τ-Ni<sub>21</sub>B<sub>6</sub>Sb<sub>2</sub>, (100) surface plane; r2SCAN (remark: on (100), next to Ni); barrier to splitting adsorbed H2O in r2SCAN: 0.55 eV; transition-state energy for splitting H2O in r2SCAN: -0.06 eV; energy of H2O's fragments side by side in r2SCAN: -1.31 eV